Computed values

HSE06 with spin–orbit coupling run on double perovskite MoCaBa2O6, electron carriers finished: thermopower at 900 K for a doping level of 1e+18 cm⁻³ = -738 μV/K, thermopower at 900 K for a doping level of 1e+19 cm⁻³ = -540 μV/K, thermopower at 900 K for a doping level of 1e+20 cm⁻³ = -343 μV/K, thermopower at 900 K for a doping level of 1e+21 cm⁻³ = -158 μV/K
HSE06 with spin–orbit coupling run on ZnBaAsF in P4/nmm, hole carriers finished: thermopower at 900 K for a doping level of 1e+18 cm⁻³ = 515 μV/K, thermopower at 900 K for a doping level of 1e+19 cm⁻³ = 457 μV/K, thermopower at 900 K for a doping level of 1e+20 cm⁻³ = 268 μV/K, thermopower at 900 K for a doping level of 1e+21 cm⁻³ = 101 μV/K
r2SCAN with spin–orbit coupling run on Sn2ZnBeAs4 in I-42m, electron carriers (remark: The undoped crystal's own electrons and holes change the coefficient by 10 μV/K or more up to 10¹⁸ per cm³ at 600 K and up to 10¹⁹ at 900 K, and the second set's often at heavier doping and lower temperature too. Those values hang on the gap, and on giving electrons and holes the same relaxation time. r2SCAN usually makes a gap too narrow. HSE06 gives these bands a gap of 0.73 eV) finished: thermopower at 900 K for a doping level of 1e+18 cm⁻³ = -207 μV/K, thermopower at 900 K for a doping level of 1e+19 cm⁻³ = -266 μV/K, thermopower at 900 K for a doping level of 1e+20 cm⁻³ = -135 μV/K
r2SCAN with spin–orbit coupling run on Hg2CdS3 in Cmc21, electrons (remark: The undoped crystal's own electrons and holes change the coefficient by 10 μV/K or more up to 10¹⁸ per cm³ at 900 K, and the second set's often at heavier doping and lower temperature too. Those values hang on the gap, and on giving electrons and holes the same relaxation time. r2SCAN usually makes a gap too narrow. HSE06 gives these bands a gap of 1.02 eV) finished: thermopower at 900 K for a doping level of 1e+18 cm⁻³ = -207 μV/K, thermopower at 900 K for a doping level of 1e+19 cm⁻³ = -148 μV/K
HSE06 with spin–orbit coupling run on BaGeF6 in R-3m, hole carriers finished: thermopower at 900 K for a doping level of 1e+18 cm⁻³ = 792 μV/K, thermopower at 900 K for a doping level of 1e+19 cm⁻³ = 594 μV/K, thermopower at 900 K for a doping level of 1e+20 cm⁻³ = 396 μV/K, thermopower at 900 K for a doping level of 1e+21 cm⁻³ = 202 μV/K
HSE06 with spin–orbit coupling run on BiSbTe3 in P2/m, holes finished: thermopower at 900 K for a doping level of 1e+19 cm⁻³ = 57 μV/K, thermopower at 900 K for a doping level of 1e+20 cm⁻³ = 175 μV/K, thermopower at 900 K for a doping level of 1e+21 cm⁻³ = 82 μV/K
HSE06 with spin–orbit coupling run on Ga3Nb in I4/mmm, electron carriers finished: thermopower at 900 K for a doping level of 1e+18 cm⁻³ = 6 μV/K, thermopower at 900 K for a doping level of 1e+19 cm⁻³ = 6 μV/K, thermopower at 900 K for a doping level of 1e+20 cm⁻³ = 4 μV/K, thermopower at 900 K for a doping level of 1e+21 cm⁻³ = -10 μV/K
r2SCAN with spin–orbit coupling run on ordered Hg0.75Cd0.25S in I-42m, hole carriers (remark: The undoped crystal's own electrons and holes change the coefficient by 10 μV/K or more up to 10¹⁸ per cm³ at 300 K, up to 10¹⁹ at 600 K and up to 10²⁰ at 900 K, and the second set's often at heavier doping and lower temperature too. Those values, of which some even have their sign reversed, hang on the gap, and on giving electrons and holes the same relaxation time. r2SCAN usually makes a gap too narrow. HSE06 gives these bands a gap of 0.82 eV) finished: thermopower at 900 K for a doping level of 1e+18 cm⁻³ = -81 μV/K, thermopower at 900 K for a doping level of 1e+19 cm⁻³ = 48 μV/K, thermopower at 900 K for a doping level of 1e+20 cm⁻³ = 301 μV/K, thermopower at 900 K for a doping level of 1e+21 cm⁻³ = 143 μV/K
HSE06 with spin–orbit coupling run on ordered Hf0.75Zr0.25S2 in R-3m, electron carriers finished: thermopower at 900 K for a doping level of 1e+18 cm⁻³ = -687 μV/K, thermopower at 900 K for a doping level of 1e+19 cm⁻³ = -489 μV/K, thermopower at 900 K for a doping level of 1e+20 cm⁻³ = -295 μV/K, thermopower at 900 K for a doping level of 1e+21 cm⁻³ = -123 μV/K
r2SCAN with spin–orbit coupling run on ordered BeTe0.75Se0.25 in P-4m2, hole carriers finished: thermopower at 900 K for a doping level of 1e+18 cm⁻³ = 598 μV/K, thermopower at 900 K for a doping level of 1e+19 cm⁻³ = 402 μV/K, thermopower at 900 K for a doping level of 1e+20 cm⁻³ = 219 μV/K, thermopower at 900 K for a doping level of 1e+21 cm⁻³ = 78 μV/K
r2SCAN with spin–orbit coupling run on alpha-MgSO4, hole carriers finished: thermopower at 900 K for a doping level of 1e+18 cm⁻³ = 824 μV/K, thermopower at 900 K for a doping level of 1e+19 cm⁻³ = 625 μV/K, thermopower at 900 K for a doping level of 1e+20 cm⁻³ = 427 μV/K, thermopower at 900 K for a doping level of 1e+21 cm⁻³ = 232 μV/K
HSE06 with spin–orbit coupling run on Na2ThF6 in P321, holes finished: thermopower at 900 K for a doping level of 1e+18 cm⁻³ = 845 μV/K, thermopower at 900 K for a doping level of 1e+19 cm⁻³ = 647 μV/K, thermopower at 900 K for a doping level of 1e+20 cm⁻³ = 449 μV/K, thermopower at 900 K for a doping level of 1e+21 cm⁻³ = 250 μV/K
r2SCAN with spin–orbit coupling run on Tl2Ba in P63/mmc, electron carriers (remark: The undoped crystal's own electrons and holes change the coefficient by 10 μV/K or more up to 10²⁰ per cm³ at 300 K, up to 10²¹ at 600 K and up to 10²¹ at 900 K, and the second set's often at heavier doping and lower temperature too. Those values hang on the overlap, and on giving electrons and holes the same relaxation time. r2SCAN can close a real gap. HSE06 gives these bands no gap) finished: thermopower at 900 K for a doping level of 1e+18 cm⁻³ = -37 μV/K, thermopower at 900 K for a doping level of 1e+19 cm⁻³ = -38 μV/K, thermopower at 900 K for a doping level of 1e+20 cm⁻³ = -48 μV/K, thermopower at 900 K for a doping level of 1e+21 cm⁻³ = -83 μV/K
HSE06 with spin–orbit coupling run on RbSr4B3O9 in Ama2, electron carriers finished: thermopower at 900 K for a doping level of 1e+18 cm⁻³ = -541 μV/K, thermopower at 900 K for a doping level of 1e+19 cm⁻³ = -344 μV/K, thermopower at 900 K for a doping level of 1e+20 cm⁻³ = -162 μV/K
r2SCAN with spin–orbit coupling run on Sn(PF6)F in P1, holes (remark: The holes are so heavy that they may hop rather than move in bands, which the calculation assumes) finished: thermopower at 900 K for a doping level of 1e+18 cm⁻³ = 804 μV/K, thermopower at 900 K for a doping level of 1e+19 cm⁻³ = 605 μV/K, thermopower at 900 K for a doping level of 1e+20 cm⁻³ = 407 μV/K, thermopower at 900 K for a doping level of 1e+21 cm⁻³ = 210 μV/K
HSE06 with spin–orbit coupling run on C4H7InO5 in Cmcm, electron carriers finished: thermopower at 900 K for a doping level of 1e+18 cm⁻³ = -612 μV/K, thermopower at 900 K for a doping level of 1e+19 cm⁻³ = -414 μV/K, thermopower at 900 K for a doping level of 1e+20 cm⁻³ = -223 μV/K, thermopower at 900 K for a doping level of 1e+21 cm⁻³ = -71 μV/K
r2SCAN with spin–orbit coupling run on walstromite (Ca2BaSi3O9), electron carriers finished: thermopower at 900 K for a doping level of 1e+18 cm⁻³ = -536 μV/K, thermopower at 900 K for a doping level of 1e+19 cm⁻³ = -339 μV/K, thermopower at 900 K for a doping level of 1e+20 cm⁻³ = -157 μV/K
HSE06 with spin–orbit coupling run on ordered CdTe0.75Se0.25 in R3m, electron carriers finished: thermopower at 900 K for a doping level of 1e+18 cm⁻³ = -364 μV/K, thermopower at 900 K for a doping level of 1e+19 cm⁻³ = -183 μV/K, thermopower at 900 K for a doping level of 1e+20 cm⁻³ = -64 μV/K
HSE06 with spin–orbit coupling run on SnBa2Te3 in C2/c, electron carriers finished: thermopower at 900 K for a doping level of 1e+18 cm⁻³ = -677 μV/K, thermopower at 900 K for a doping level of 1e+19 cm⁻³ = -479 μV/K, thermopower at 900 K for a doping level of 1e+20 cm⁻³ = -284 μV/K, thermopower at 900 K for a doping level of 1e+21 cm⁻³ = -114 μV/K
r2SCAN with spin–orbit coupling run on Sc2Sr3TeO9 in P-3m1, hole carriers finished: thermopower at 900 K for a doping level of 1e+18 cm⁻³ = 807 μV/K, thermopower at 900 K for a doping level of 1e+19 cm⁻³ = 609 μV/K, thermopower at 900 K for a doping level of 1e+20 cm⁻³ = 412 μV/K, thermopower at 900 K for a doping level of 1e+21 cm⁻³ = 221 μV/K
r2SCAN with spin–orbit coupling run on Sr2CN2Cl2 in C2/m, electron carriers finished: thermopower at 900 K for a doping level of 1e+18 cm⁻³ = -586 μV/K, thermopower at 900 K for a doping level of 1e+19 cm⁻³ = -390 μV/K, thermopower at 900 K for a doping level of 1e+20 cm⁻³ = -217 μV/K, thermopower at 900 K for a doping level of 1e+21 cm⁻³ = -126 μV/K
r2SCAN with spin–orbit coupling run on ordered Zr0.5Ti0.5Se2 in P2/m, electron carriers (remark: The undoped crystal's own electrons and holes change the coefficient by 10 μV/K or more up to 10²⁰ per cm³ at 300 K, up to 10²⁰ at 600 K and up to 10²¹ at 900 K, and the second set's often at heavier doping and lower temperature too. Those values, of which some even have their sign reversed, hang on the overlap, and on giving electrons and holes the same relaxation time. r2SCAN can close a real gap. HSE06 gives these bands a gap of 0.23 eV) finished: thermopower at 900 K for a doping level of 1e+18 cm⁻³ = 22 μV/K, thermopower at 900 K for a doping level of 1e+19 cm⁻³ = 19 μV/K, thermopower at 900 K for a doping level of 1e+20 cm⁻³ = -17 μV/K, thermopower at 900 K for a doping level of 1e+21 cm⁻³ = -133 μV/K
r2SCAN with spin–orbit coupling run on In6S7 in P21/m, electron carriers (remark: The undoped crystal's own electrons and holes change the coefficient by 10 μV/K or more up to 10¹⁸ per cm³ at 600 K and up to 10¹⁹ at 900 K, and the second set's often at heavier doping and lower temperature too. Those values hang on the gap, and on giving electrons and holes the same relaxation time. r2SCAN usually makes a gap too narrow. HSE06 gives these bands a gap of 0.81 eV) finished: thermopower at 900 K for a doping level of 1e+18 cm⁻³ = -130 μV/K, thermopower at 900 K for a doping level of 1e+19 cm⁻³ = -336 μV/K, thermopower at 900 K for a doping level of 1e+20 cm⁻³ = -230 μV/K, thermopower at 900 K for a doping level of 1e+21 cm⁻³ = -78 μV/K